* rhombohedral Cu₂Bi₄Te (R3̄m, No. 166): HSE06, intrinsic part, bands filled at 300 K spin Hall conductivity σSH from the HSE06 hybrid functional 482 ħ/e S/cm, unconventional spin Hall conductivity (HSE06, spin polarisation along the spin flow) 127 ħ/e S/cm